DFT results

[hybrid DFT (HSE06)] AmMg3P3 (P63/mmc): calculated least direct gap = 1.35 eV
[DFT (PBEsol)] B₃AlAsSb₃ (P3m1): lowest optical phonon at the zone centre (negative if imaginary) = 40.99 cm⁻¹
[G0W0 with spin-orbit coupling] BaB₂Se₆ (C2/m): calculated band gap = 2.47 eV
[DFT (r2SCAN)] La₅Co₅Ga (Cmcm): net magnetic moment = 0.00 μB/atom
[DFT (r2SCAN)] Ba₃P₂F₄ (C222): shear modulus = 19 GPa, Young's modulus = 51 GPa
[r2SCAN+rVV10] Tl₃LaY₂Se₆ (C2/m): energy above hull = 5 meV/atom, cohesive energy = 4.63 eV/atom, density = 6.56 g/cm³, formation energy with spin-orbit coupling = -1.578 eV/atom
[DFT (r2SCAN)] MgPbCdSnTe4 (P2/m): formation energy = -0.52 eV/atom
[r2SCAN+rVV10 with HSE06 band edges] Ir₃Si₄(100)/trigonal La₂O₃(011̄1) interface (remark: this method failed a lab check: a barrier's change between two metals on one substrate): electron barrier = 1.52 eV, hole barrier = 3.75 eV
[SevenNet-0 (machine-learned potential)] VNbMoP₃ (R3), +1.6% biaxial strain in the (0001) plane, other dimensions held: lowest optical phonon at the zone centre (negative if imaginary) = 99.15 cm⁻¹
[DFT (r2SCAN)] CaCr₄C₄ (I4/m): formation energy = -0.07 eV/atom
[DFT (r2SCAN)] Sc₃TiSb₄ (Cmmm), 121Sb Mössbauer spectrum: mean isomer shift against InSb = 1.28 mm/s
[DFT (r2SCAN)] VRh (Cmmm), -1.5% uniaxial strain along [010]: longest distance from V to its first shell of neighbours = 2.802 Å, mean transverse strain = 0.512 %
[DFT (r2SCAN)] AlRhO₃ (P6₃/mmc): electron density of states mass = 4.7 m_e, effective density of conduction states at 300 K = 2.5e+20 per cm³, distance to the next conduction band = 0.12 eV, hole mass = 7.9 m_e, hole density of states mass = 18 m_e, effective density of valence states at 300 K = 1.8e+21 per cm³
[DFT (r2SCAN)] Y5ZrAg4 (P4/mmm): field gradient Vzz (Zr) = 3.46 ×10²¹ V/m², field gradient's asymmetry (Zr) = 0.00, quadrupole coupling size (Zr) = 14.7 MHz, highest NQR line (Zr) = 4.42 MHz
[rVV10] TeAsF (P3m1) (remark: doubtful: it relaxed to a cell whose proportions differ from the given one's by over 8%): bulk modulus = 46 GPa
[DFT (r2SCAN)] Ca₃PdP₂ (Pnma): bulk over shear modulus = 1.76, longitudinal sound speed = 5.36 km/s, transverse sound speed = 3.05 km/s, mean sound speed = 3.39 km/s, Debye temperature = 357 K, minimum lattice thermal conductivity = 0.80 W/(m K)